First-principles data

InAlPAs [Pmm2], -1% biaxial strain in the (001) plane; PBEsol; d_max from Al to its first coordination shell 2.451 Å; relative change in the (001) interplanar spacing 1.084 %
Al3B5C [#38], -3% biaxial strain in the (001) plane; PBE; d_max from Al to its first coordination shell 2.464 Å; relative change in the (001) interplanar spacing 0.761 %